First-principles data

Calculations on In7Ag12Ba2 [P-6, No. 174] with r2SCAN yield an electrons per atom (filled shells, Ba 5p) of 6.0, a band centre from the Fermi level (filled shells, Ba 5p) of -13.99 eV, an electrons per atom (filled shells, Ag 4d) of 9.8, a band centre from the Fermi level (filled shells, Ag 4d) of -5.08 eV, an electrons per atom (filled shells, In 5s) of 1.4 and a band centre from the Fermi level (filled shells, In 5s) of -5.60 eV.